Simulation summary

Within DFT (r2SCAN), the random-alloy phase of Cr0.75Ti0.25B2 (P6/mmm, hexagonal) is found to have a mean absolute spin magnetic moment within Cr atomic spheres of 1.89 μ_B.